First-principles data

Within harmonic phonons in HSE06 (as a correction to r2SCAN's), Li2CdGeS4 [Pmn21] is found to have a per-axis RMS thermal displacement of Ge atoms at 298 K from HSE06 of 0.0997 Å and a mean vibration frequency ⟨ω⟩ of germanium atoms at the HSE06 level of 216 cm⁻¹.